crystal	symmetry	functional	energy of formation [eV per atom]
cubic IrRe3	Pm-3m	PET-OMat-S (machine-learned potential)	-0.09
Rb3LiF4	R-3c	r²SCAN	-2.92